First-principles data

A random alloy of GdAl0.375Ga0.625O3 (Pnma) was studied in DFT (r2SCAN), where its mean absolute spin magnetic moment within Gd atomic spheres equals 6.86 Bohr magnetons. Within DFT (r2SCAN), a random alloy of V₁.₃₃₃Ti₃.₆₆₇Se₄ (I4/m, tetragonal) is found to have a mean absolute spin magnetic moment within Ti atomic spheres of 0.35 Bohr magnetons and a mean absolute spin magnetic moment within V atomic spheres of 1.48 Bohr magnetons. A random alloy of V0.75Mn0.25O2 (Pnma) was studied in r2SCAN+U, where its mean absolute spin magnetic moment within Mn atomic spheres equals 2.78 Bohr magnetons, its mean absolute spin magnetic moment within V atomic spheres equals 0.81 Bohr magnetons and its mean absolute spin magnetic moment within O atomic spheres equals 0.05 Bohr magnetons. A random alloy of Fe0.75Al0.25Pt3 (Pm-3m) was studied in DFT (r2SCAN), where its mean absolute spin magnetic moment within Fe atomic spheres equals 3.61 Bohr magnetons and its mean absolute spin magnetic moment within Pt atomic spheres equals 0.09 Bohr magnetons.